DFT results

r²SCAN gives SrY₂Si₃O₁₀ (space group P-1) (T = 300 K) a phonon thermal conductivity along the a axis of 3.5 W m⁻¹ K⁻¹, a b-axis lattice thermal conductivity of 2.8 W m⁻¹ K⁻¹ and a lattice thermal conductivity along [001] of 3.0 W m⁻¹ K⁻¹.

r²SCAN gives LiInP₂O₇ (lithium indium pyrophosphate) (space group P2₁) (T = 600 K) a phonon thermal conductivity along the a axis of 1.6 W m⁻¹ K⁻¹, a b-axis lattice thermal conductivity of 1.6 W m⁻¹ K⁻¹ and a lattice thermal conductivity along [001] of 1.6 W m⁻¹ K⁻¹.

r²SCAN predicts that BaCu₂SiSeS₃ (space group P1) (T = 300 K) has a κph of 0.73 W m⁻¹ K⁻¹, an isotopically pure lattice thermal conductivity of 0.74 W m⁻¹ K⁻¹, a κph with boundary scattering for 100 nm grains of 0.64 W m⁻¹ K⁻¹, a phonon thermal diffusivity Dph of 0.45 mm²/s, an isochoric heat capacity per unit volume of 1.63 MJ/(m³ K) and an anharmonic phonon line width in % of frequency (heat-capacity-weighted average) of 5.2.

r²SCAN gives NaAgF4 (space group I4/mcm) (at 300 K) a phonon thermal conductivity along the a axis of 1.8 W m⁻¹ K⁻¹, a b-axis lattice thermal conductivity of 1.8 W m⁻¹ K⁻¹ and a lattice thermal conductivity along [001] of 1.7 W m⁻¹ K⁻¹.

r²SCAN gives GaNbO₄ (gallium orthoniobate) (space group P2/c) (T = 600 K) a κph of 4.0 W m⁻¹ K⁻¹, an isotopically pure lattice thermal conductivity of 4.0 W m⁻¹ K⁻¹, a κph with boundary scattering for 100 nm grains of 3.5 W m⁻¹ K⁻¹, a phonon thermal diffusivity Dph of 1.1 mm²/s, an isochoric heat capacity per unit volume of 3.59 MJ/(m³ K) and an anharmonic phonon line width in % of frequency (heat-capacity-weighted average) of 5.2.

r²SCAN gives Ti₂FePtSb₂ (space group I-42d) (T = 300 K) a κph of 10 W m⁻¹ K⁻¹, an isotopically pure lattice thermal conductivity of 10 W m⁻¹ K⁻¹, a κph with boundary scattering for 100 nm grains of 5.4 W m⁻¹ K⁻¹, a phonon thermal diffusivity Dph of 4.8 mm²/s, an isochoric heat capacity per unit volume of 2.09 MJ/(m³ K) and an anharmonic phonon line width in % of frequency (heat-capacity-weighted average) of 0.53.

r²SCAN predicts that Ca4SeS3 (space group P2/c) (at 300 K) has a phonon thermal conductivity along the a axis of 9.2 W m⁻¹ K⁻¹, a b-axis lattice thermal conductivity of 8.8 W m⁻¹ K⁻¹ and a lattice thermal conductivity along [001] of 9.5 W m⁻¹ K⁻¹.

r2SCAN+U+rVV10 predicts that SnMoO₂ (space group P2/c) (T = 600 K) (remark: metallic, and in good metals electrons carry most of the heat; the lattice part leaves out scattering by electrons, so may be too high) has a κph of 3.2 W m⁻¹ K⁻¹, an isotopically pure lattice thermal conductivity of 3.2 W m⁻¹ K⁻¹, a κph with boundary scattering for 100 nm grains of 2.8 W m⁻¹ K⁻¹, a phonon thermal diffusivity Dph of 1.2 mm²/s, an isochoric heat capacity per unit volume of 2.62 MJ/(m³ K) and an anharmonic phonon line width in % of frequency (heat-capacity-weighted average) of 4.3.

r²SCAN predicts that Ca₃AlAs₃ (space group Pnma) (T = 600 K) has a phonon thermal conductivity along the a axis of 1.0 W m⁻¹ K⁻¹, a b-axis lattice thermal conductivity of 1.9 W m⁻¹ K⁻¹ and a lattice thermal conductivity along [001] of 0.87 W m⁻¹ K⁻¹.

r²SCAN predicts that wolframite-type GaTaO4 (space group P2/c) (at 300 K) has a phonon thermal conductivity along the a axis of 10 W m⁻¹ K⁻¹, a b-axis lattice thermal conductivity of 6.7 W m⁻¹ K⁻¹ and a lattice thermal conductivity along [001] of 12 W m⁻¹ K⁻¹.

r²SCAN gives rhombohedral BaTiO3 (space group R3m) (at 600 K) a phonon thermal conductivity along the a axis of 3.8 W m⁻¹ K⁻¹, a b-axis lattice thermal conductivity of 3.8 W m⁻¹ K⁻¹ and a lattice thermal conductivity along [001] of 3.6 W m⁻¹ K⁻¹.

r²SCAN gives Nb2O3 (space group R-3) (at 300 K) a κph of 13 W m⁻¹ K⁻¹, an isotopically pure lattice thermal conductivity of 13 W m⁻¹ K⁻¹, a κph with boundary scattering for 100 nm grains of 6.2 W m⁻¹ K⁻¹, a phonon thermal diffusivity Dph of 5.5 mm²/s, an isochoric heat capacity per unit volume of 2.35 MJ/(m³ K) and an anharmonic phonon line width in % of frequency (heat-capacity-weighted average) of 0.83.

r²SCAN predicts that Ca4RuO6 (space group R-3c) (at 600 K) has a κph of 2.8 W m⁻¹ K⁻¹, an isotopically pure lattice thermal conductivity of 2.8 W m⁻¹ K⁻¹, a κph with boundary scattering for 100 nm grains of 2.5 W m⁻¹ K⁻¹, a phonon thermal diffusivity Dph of 0.91 mm²/s, an isochoric heat capacity per unit volume of 3.08 MJ/(m³ K) and an anharmonic phonon line width in % of frequency (heat-capacity-weighted average) of 4.9.

r²SCAN gives MgPtSc₂O₆ (space group R-3) (T = 600 K) a phonon thermal conductivity along the a axis of 5.7 W m⁻¹ K⁻¹, a b-axis lattice thermal conductivity of 5.7 W m⁻¹ K⁻¹ and a lattice thermal conductivity along [001] of 6.4 W m⁻¹ K⁻¹.

r²SCAN predicts that GaCr₅Se₈ (space group F-43m) (T = 300 K) (remark: metallic, and in good metals electrons carry most of the heat; the lattice part leaves out scattering by electrons, so may be too high) has a κph of 8.8 W m⁻¹ K⁻¹, an isotopically pure lattice thermal conductivity of 9.0 W m⁻¹ K⁻¹, a κph with boundary scattering for 100 nm grains of 4.3 W m⁻¹ K⁻¹, a phonon thermal diffusivity Dph of 4.8 mm²/s, an isochoric heat capacity per unit volume of 1.82 MJ/(m³ K) and an anharmonic phonon line width in % of frequency (heat-capacity-weighted average) of 0.84.

r2SCAN+rVV10 predicts that Cs₂CaEuBi₂ (space group P-4m2) (T = 300 K) has a phonon thermal conductivity along the a axis of 1.2 W m⁻¹ K⁻¹, a b-axis lattice thermal conductivity of 1.2 W m⁻¹ K⁻¹ and a lattice thermal conductivity along [001] of 0.69 W m⁻¹ K⁻¹.